Simulation summary

Y-Cu-Sn compound YCuSn₂ [P4/nmm, #129]; r²SCAN; average QTAIM atomic volume of Y: 16.4 Å³; average QTAIM atomic volume of Cu: 16.2 Å³; average QTAIM atomic volume of Sn: 28.6 Å³
Mg-Au compound Mg₆Au₅ [Immm, #71]; r²SCAN; average QTAIM atomic volume of Mg: 6.3 Å³; average QTAIM atomic volume of Au: 33.4 Å³
gadolinium protactinium oxide GdPa₂O₆ [Immm, #71]; r²SCAN; average QTAIM atomic volume of Gd: 13.8 Å³; average QTAIM atomic volume of Pa: 15.6 Å³; average QTAIM atomic volume of O: 12.5 Å³
cesium potassium zirconium chloride Cs₂KZrCl₆ [Fm3̄m, #225]; r²SCAN+rVV10; average QTAIM atomic volume of Cs: 41.3 Å³; average QTAIM atomic volume of K: 18.6 Å³; average QTAIM atomic volume of Zr: 13.7 Å³; average QTAIM atomic volume of Cl: 34.7 Å³
La-Ni-Al compound LaNi₆Al₆ [Immm, #71]; r²SCAN; average QTAIM atomic volume of La: 19.5 Å³; average QTAIM atomic volume of Ni: 16.7 Å³; average QTAIM atomic volume of Al: 10.0 Å³
Mg3Pt2Ge2 [Pbcm]; r²SCAN; average QTAIM atomic volume of Mg: 6.2 Å³; average QTAIM atomic volume of Pt: 29.5 Å³; average QTAIM atomic volume of Ge: 23.5 Å³
KSbS2 [P2/c]; r²SCAN+rVV10; average QTAIM atomic volume of K: 21.0 Å³; average QTAIM atomic volume of Sb: 26.8 Å³; average QTAIM atomic volume of S: 32.8 Å³
Er3Ni7B2 [P63/mmc]; r²SCAN; average QTAIM atomic volume of Er: 14.5 Å³; average QTAIM atomic volume of Ni: 13.4 Å³; average QTAIM atomic volume of B: 8.0 Å³
NdOF [Pnma]; r²SCAN; average QTAIM atomic volume of Nd: 16.0 Å³; average QTAIM atomic volume of O: 12.8 Å³; average QTAIM atomic volume of F: 12.9 Å³
rubidium hafnium fluoride RbHfF₅ [Cmce, #64]; r²SCAN; average QTAIM atomic volume of Rb: 26.7 Å³; average QTAIM atomic volume of Hf: 9.1 Å³; average QTAIM atomic volume of F: 13.7 Å³
Sc-Mg-Ni-Cu compound ScMgNiCu [F4̄3m, #216]; r²SCAN; average QTAIM atomic volume of Sc: 11.0 Å³; average QTAIM atomic volume of Mg: 5.7 Å³; average QTAIM atomic volume of Ni: 22.8 Å³; average QTAIM atomic volume of Cu: 21.8 Å³
Mg-Zr-In compound MgZr₂In₃ [Cmmm, #65]; r²SCAN; average QTAIM atomic volume of Mg: 7.1 Å³; average QTAIM atomic volume of Zr: 18.9 Å³; average QTAIM atomic volume of In: 28.6 Å³
cobalt zinc carbide Co₂ZnC [R3m, #160]; r²SCAN; average QTAIM atomic volume of Co: 9.9 Å³; average QTAIM atomic volume of Zn: 13.2 Å³; average QTAIM atomic volume of C: 7.6 Å³
hafnium titanium carbide HfTi₅C₅ [C2/m, #12]; r²SCAN; average QTAIM atomic volume of Hf: 10.4 Å³; average QTAIM atomic volume of Ti: 10.0 Å³; average QTAIM atomic volume of C: 13.4 Å³
lanthanum cobalt antimonide La₃Co₃Sb [P2₁/m, #11]; r²SCAN; average QTAIM atomic volume of La: 26.0 Å³; average QTAIM atomic volume of Co: 17.7 Å³; average QTAIM atomic volume of Sb: 43.1 Å³
Y6Ni2Pt [Immm]; r²SCAN; average QTAIM atomic volume of Y: 20.6 Å³; average QTAIM atomic volume of Ni: 25.8 Å³; average QTAIM atomic volume of Pt: 40.6 Å³
KTa(PO₄)₂ [P3̄, #147]; r²SCAN; average QTAIM atomic volume of K: 22.1 Å³; average QTAIM atomic volume of Ta: 8.8 Å³; average QTAIM atomic volume of P: 2.9 Å³; average QTAIM atomic volume of O: 17.0 Å³
Rb₃Na₂I₃Cl₂ [I4/mmm, #139]; r²SCAN+rVV10; average QTAIM atomic volume of Rb: 30.6 Å³; average QTAIM atomic volume of Na: 10.5 Å³; average QTAIM atomic volume of I: 66.3 Å³; average QTAIM atomic volume of Cl: 39.7 Å³
zirconium platinum selenide Zr₆PtSe₂ [P6̄2m, #189]; r²SCAN; average QTAIM atomic volume of Zr: 17.6 Å³; average QTAIM atomic volume of Pt: 26.7 Å³; average QTAIM atomic volume of Se: 24.7 Å³
rubidium palladium molybdenum sulfide Rb₂PdMoS₄ [Fddd, #70]; r²SCAN+rVV10; average QTAIM atomic volume of Rb: 28.2 Å³; average QTAIM atomic volume of Pd: 20.7 Å³; average QTAIM atomic volume of Mo: 14.3 Å³; average QTAIM atomic volume of S: 30.8 Å³
Rh-Pd-Sn compound RhPdSn₂ [Pmc2₁, #26]; r²SCAN; average QTAIM atomic volume of Rh: 19.1 Å³; average QTAIM atomic volume of Pd: 19.4 Å³; average QTAIM atomic volume of Sn: 18.8 Å³
Sc2Cr4Ni3C3 [C2/c]; r²SCAN; average QTAIM atomic volume of Sc: 9.9 Å³; average QTAIM atomic volume of Cr: 9.6 Å³; average QTAIM atomic volume of Ni: 15.6 Å³; average QTAIM atomic volume of C: 10.7 Å³
lithium iron oxide Li₂FeO₃ [C2, #5]; r²SCAN+U; average QTAIM atomic volume of Li: 2.9 Å³; average QTAIM atomic volume of Fe: 6.8 Å³; average QTAIM atomic volume of O: 12.9 Å³
C₂H₆N₄NaO₄P [C2/c, #15]; r²SCAN+rVV10; average QTAIM atomic volume of Na: 8.0 Å³; average QTAIM atomic volume of C: 4.2 Å³; average QTAIM atomic volume of P: 3.2 Å³; average QTAIM atomic volume of O: 17.2 Å³; average QTAIM atomic volume of N: 15.7 Å³; average QTAIM atomic volume of H: 3.1 Å³
Fe-Ni-Pd compound FeNi₅Pd₂ [I4/mmm, #139]; r²SCAN; average QTAIM atomic volume of Fe: 10.3 Å³; average QTAIM atomic volume of Ni: 11.1 Å³; average QTAIM atomic volume of Pd: 14.6 Å³
Y-Ir-Ga compound Y₄Ir₄Ga [C2/m, #12]; r²SCAN; average QTAIM atomic volume of Y: 15.4 Å³; average QTAIM atomic volume of Ir: 27.7 Å³; average QTAIM atomic volume of Ga: 16.4 Å³
Ge(SeO₃)₂ [P2₁/c, #14]; r²SCAN; average QTAIM atomic volume of Ge: 6.0 Å³; average QTAIM atomic volume of Se: 15.5 Å³; average QTAIM atomic volume of O: 14.9 Å³
Ta-Ni-Ru compound TaNi₂Ru [P4/mmm, #123]; r²SCAN; average QTAIM atomic volume of Ta: 12.4 Å³; average QTAIM atomic volume of Ni: 11.8 Å³; average QTAIM atomic volume of Ru: 15.6 Å³
lanthanum rhodium germanide La₃Rh₄Ge₄ [Immm, #71]; r²SCAN; average QTAIM atomic volume of La: 21.4 Å³; average QTAIM atomic volume of Rh: 21.3 Å³; average QTAIM atomic volume of Ge: 19.0 Å³
Y-Zr-Au compound Y₂ZrAu₆ [C2/m, #12]; r²SCAN; average QTAIM atomic volume of Y: 14.2 Å³; average QTAIM atomic volume of Zr: 13.9 Å³; average QTAIM atomic volume of Au: 23.6 Å³
BaMgAg4Zn2 [R-3m]; r²SCAN; average QTAIM atomic volume of Ba: 30.2 Å³; average QTAIM atomic volume of Mg: 6.1 Å³; average QTAIM atomic volume of Ag: 25.0 Å³; average QTAIM atomic volume of Zn: 17.8 Å³
Y-Pd-Ga compound Y₂PdGa [P4/mmm, #123]; r²SCAN; average QTAIM atomic volume of Y: 16.3 Å³; average QTAIM atomic volume of Pd: 27.9 Å³; average QTAIM atomic volume of Ga: 28.1 Å³